DFT results

## Na3P3O6N3H3·H2O (C2, #5)
r2SCAN results
ratio of bulk modulus to shear modulus: 1.88
longitudinal speed of sound: 5.36 km/s
transverse elastic wave velocity vt: 2.99 km/s
average speed of sound: 3.33 km/s
Debye temperature (ΘD): 452 K
glass limit of κ_lat: 1.3 W/(m·K)

## BaVS3 (Cc, #9)
r2SCAN results
ratio of bulk modulus to shear modulus: 1.86
longitudinal speed of sound: 3.95 km/s
transverse elastic wave velocity vt: 2.21 km/s
average speed of sound: 2.46 km/s
Debye temperature (ΘD): 255 K
glass limit of κ_lat: 0.56 W/(m·K)

## Ta6MnFe5 (Immm, #71)
r2SCAN results
remark: metallic, and in good metals electrons carry most of the heat
ratio of bulk modulus to shear modulus: 2.53
longitudinal speed of sound: 4.93 km/s
transverse elastic wave velocity vt: 2.51 km/s
average speed of sound: 2.81 km/s
Debye temperature (ΘD): 345 K
glass limit of κ_lat: 0.94 W/(m·K)

## Zr4Rh3Ge (Pm, #6)
r2SCAN results
remark: metallic, and in good metals electrons carry most of the heat
ratio of bulk modulus to shear modulus: 3.59
longitudinal speed of sound: 5.02 km/s
transverse elastic wave velocity vt: 2.26 km/s
average speed of sound: 2.55 km/s
Debye temperature (ΘD): 287 K
glass limit of κ_lat: 0.76 W/(m·K)

## ScNbO4 (Pnc2, #30)
r2SCAN results
ratio of bulk modulus to shear modulus: 2.40
longitudinal speed of sound: 7.39 km/s
transverse elastic wave velocity vt: 3.83 km/s
average speed of sound: 4.28 km/s
Debye temperature (ΘD): 562 K
glass limit of κ_lat: 1.6 W/(m·K)

## BaCo3V2O8(OH)2 (R-3m, #166)
r2SCAN+U results
ratio of bulk modulus to shear modulus: 2.57
longitudinal speed of sound: 5.70 km/s
transverse elastic wave velocity vt: 2.89 km/s
average speed of sound: 3.24 km/s
Debye temperature (ΘD): 423 K
glass limit of κ_lat: 1.2 W/(m·K)

## Ag2ZnCoF6 (P21/c)
r2SCAN+U results
ratio of bulk modulus to shear modulus: 3.94
longitudinal speed of sound: 4.70 km/s
transverse elastic wave velocity vt: 2.05 km/s
average speed of sound: 2.31 km/s
Debye temperature (ΘD): 296 K
glass limit of κ_lat: 0.91 W/(m·K)

## CrSnS3 (P21/m)
r2SCAN+rVV10 results
ratio of bulk modulus to shear modulus: 1.72
longitudinal speed of sound: 4.23 km/s
transverse elastic wave velocity vt: 2.42 km/s
average speed of sound: 2.69 km/s
Debye temperature (ΘD): 293 K
glass limit of κ_lat: 0.68 W/(m·K)

## Ba2SbO2Se2 (I4/mmm)
r2SCAN results
remark: metallic, and in good metals electrons carry most of the heat
ratio of bulk modulus to shear modulus: 1.86
longitudinal speed of sound: 4.01 km/s
transverse elastic wave velocity vt: 2.25 km/s
average speed of sound: 2.50 km/s
Debye temperature (ΘD): 261 K
glass limit of κ_lat: 0.58 W/(m·K)

## V4GaSn (P4/mmm, #123)
r2SCAN results
remark: metallic, and in good metals electrons carry most of the heat
ratio of bulk modulus to shear modulus: 1.33
longitudinal speed of sound: 5.76 km/s
transverse elastic wave velocity vt: 3.53 km/s
average speed of sound: 3.90 km/s
Debye temperature (ΘD): 469 K
glass limit of κ_lat: 1.2 W/(m·K)

## Pd6BiSe (R-3m, #166)
r2SCAN results
remark: metallic, and in good metals electrons carry most of the heat
ratio of bulk modulus to shear modulus: 7.84
longitudinal speed of sound: 3.74 km/s
transverse elastic wave velocity vt: 1.23 km/s
average speed of sound: 1.40 km/s
Debye temperature (ΘD): 164 K
glass limit of κ_lat: 0.53 W/(m·K)

## WOI2Br2 (C2/m, #12)
r2SCAN+rVV10 results
ratio of bulk modulus to shear modulus: 1.62
longitudinal speed of sound: 3.01 km/s
transverse elastic wave velocity vt: 1.75 km/s
average speed of sound: 1.94 km/s
Debye temperature (ΘD): 190 K
glass limit of κ_lat: 0.39 W/(m·K)